DFT results

Crystal  Space group  Functional  Result  measured
MgPdAl  Pnma, No. 62  PBE  mass density 5.11 g cm⁻³; energy relative to competing phases 3 meV per atom; crystal binding energy relative to isolated atoms 3.52 eV per atom; DOS at the Fermi level 0.38 per eV per atom  -
Ba2ScInS5  Cmc21, No. 36  PBE  mass density 4.17 g cm⁻³; crystal binding energy relative to isolated atoms 4.52 eV per atom  -
BaB2O3F2  P31m, No. 157  r²SCAN  mass density 4.67 g cm⁻³; energy relative to competing phases 16 meV per atom; crystal binding energy relative to isolated atoms 6.28 eV per atom  -
Sr2SeI2  P-3m1, No. 164  vdW-DF3-opt2  mass density 4.43 g cm⁻³; energy relative to competing phases 22 meV per atom  -
Mn4FeGe  I41/amd, No. 141  r²SCAN  mass density 7.22 g cm⁻³; crystal binding energy relative to isolated atoms 3.66 eV per atom; DOS at the Fermi level 0.43 per eV per atom  -
SrYb2(PO4)2  R-3m, No. 166  r2SCAN+rVV10  mass density 6.78 g cm⁻³; energy relative to competing phases 33 meV per atom; crystal binding energy relative to isolated atoms 5.92 eV per atom  -
BaCaMn2O6  C2221, No. 20  PBEsol  mass density 5.50 g cm⁻³  -
Cs2CaSn4  Cmcm  PBE  mass density 3.82 g cm⁻³; energy relative to competing phases 75 meV per atom; crystal binding energy relative to isolated atoms 2.61 eV per atom  -
rubidium magnesium hydride  P63/mmc, No. 194  r²SCAN  mass density 2.55 g cm⁻³; energy relative to competing phases -9 meV per atom; crystal binding energy relative to isolated atoms 2.23 eV per atom  -
Li2Cu2O3  C2/m  r²SCAN  mass density 4.68 g cm⁻³; crystal binding energy relative to isolated atoms 4.06 eV per atom  -
Ni3SnSi2  Cmc21, No. 36  PBE  mass density 6.85 g cm⁻³; energy relative to competing phases 51 meV per atom; crystal binding energy relative to isolated atoms 4.82 eV per atom; DOS at the Fermi level 0.32 per eV per atom  -
Li2CaPb  Fm-3m, No. 225  r²SCAN  mass density 5.07 g cm⁻³; energy relative to competing phases -29 meV per atom; crystal binding energy relative to isolated atoms 2.54 eV per atom; DOS at the Fermi level 0.02 per eV per atom  -
CuNbS3  Pnma, No. 62  r2SCAN+rVV10  mass density 4.31 g cm⁻³; energy relative to competing phases -18 meV per atom; crystal binding energy relative to isolated atoms 4.92 eV per atom  -
SrSn3  I4mm  r²SCAN  mass density 5.98 g cm⁻³; energy relative to competing phases 104 meV per atom; crystal binding energy relative to isolated atoms 3.24 eV per atom; DOS at the Fermi level 0.33 per eV per atom  -
LaZnSb2  P4/nmm  r2SCAN+rVV10  mass density 7.12 g cm⁻³; energy relative to competing phases 66 meV per atom; crystal binding energy relative to isolated atoms 3.64 eV per atom; DOS at the Fermi level 0.36 per eV per atom  -
MgAuGa  P-62m, No. 189  r²SCAN  mass density 9.11 g cm⁻³; energy relative to competing phases -34 meV per atom; crystal binding energy relative to isolated atoms 3.10 eV per atom; DOS at the Fermi level 0.27 per eV per atom  -
NaBa2NCl2  P-3m1  r2SCAN+rVV10  mass density 4.16 g cm⁻³; energy relative to competing phases 3 meV per atom; crystal binding energy relative to isolated atoms 3.99 eV per atom  -
Cu2(PO4)Cl  P21/c, No. 14  r²SCAN  mass density 3.97 g cm⁻³; energy relative to competing phases 115 meV per atom; crystal binding energy relative to isolated atoms 4.36 eV per atom  -
NiZnAs  F-43m, No. 216  r²SCAN  mass density 7.47 g cm⁻³; energy relative to competing phases 2 meV per atom; crystal binding energy relative to isolated atoms 3.25 eV per atom; DOS at the Fermi level 0.45 per eV per atom  -
Lu(OH)Cl2  C2/m, No. 12  r2SCAN+D4  mass density 4.52 g cm⁻³  -
CaHgF4  I41/amd, No. 141  r2SCAN+rVV10  mass density 6.41 g cm⁻³; energy relative to competing phases 2 meV per atom; crystal binding energy relative to isolated atoms 4.05 eV per atom  -
Mo3B2S9  P-62m, No. 189  r2SCAN+rVV10  mass density 3.91 g cm⁻³; energy relative to competing phases 31 meV per atom; crystal binding energy relative to isolated atoms 4.94 eV per atom  -
RuPdSb6  C2/m, No. 12  r²SCAN  mass density 7.58 g cm⁻³; energy relative to competing phases -48 meV per atom; crystal binding energy relative to isolated atoms 3.49 eV per atom; DOS at the Fermi level 0.01 per eV per atom  -
TlMnTe2  R3m  r²SCAN  mass density 7.30 g cm⁻³; energy relative to competing phases 9 meV per atom; crystal binding energy relative to isolated atoms 2.90 eV per atom; DOS at the Fermi level 0.35 per eV per atom  -
Ba3CdOs2O9  P-3m1, No. 164  r²SCAN  mass density 8.33 g cm⁻³; energy relative to competing phases -44 meV per atom; crystal binding energy relative to isolated atoms 5.36 eV per atom  -
Cs2SiN2  Ibam, No. 72  r²SCAN  mass density 4.57 g cm⁻³; crystal binding energy relative to isolated atoms 3.74 eV per atom  -
YNi2  Fd-3m, No. 227  PBE  mass density 7.38 g cm⁻³; energy relative to competing phases 5 meV per atom; crystal binding energy relative to isolated atoms 5.00 eV per atom; DOS at the Fermi level 0.44 per eV per atom  -
N2S5O4Cl4  C2  r2SCAN+D4  mass density 2.07 g cm⁻³  -
Mg6HgGa2  P-62m  r²SCAN  mass density 4.45 g cm⁻³; crystal binding energy relative to isolated atoms 1.98 eV per atom; DOS at the Fermi level 0.426 per eV per atom  -
Y3FeCd3Sb2  P-62m, No. 189  PBE  mass density 6.91 g cm⁻³; energy relative to competing phases 153 meV per atom; crystal binding energy relative to isolated atoms 3.30 eV per atom; DOS at the Fermi level 0.17 per eV per atom  -
NaAlTe2  I4/mcm, No. 140  r²SCAN  mass density 4.31 g cm⁻³; energy relative to competing phases 12 meV per atom; crystal binding energy relative to isolated atoms 3.13 eV per atom  -
stishovite (silicon(IV) oxide)  P42/mnm, No. 136  r²SCAN  mass density 4.30 g cm⁻³; energy relative to competing phases 154 meV per atom  density 4.2874 g/cm³ (stishovite, tetragonal, X-ray)